Calculated properties

Within r²SCAN, orthorhombic Cs1 H1 O5 Si2 (space group Pnma) is found to have a nearest neighbours (H–O) of 1.20 Å, a nearest neighbours (Si–O) of 1.59 Å and a nearest neighbours (Cs–O) of 3.07 Å.